First-principles data

ordered In₀.₅Ga₀.₅N in P3m1, trigonal by PET-OMAD-S (machine-learned potential) => cell volume V (4 atoms) 53.74 Å³